First-principles data

Cu2HgSiS4 (space group I-42m)
functional: r2SCAN+rVV10 with independent particles and HSE06's gap, at long wavelengths
long-wavelength birefringence in the independent-particle approximation: 0.072
static refractive index in the independent-particle approximation: 2.71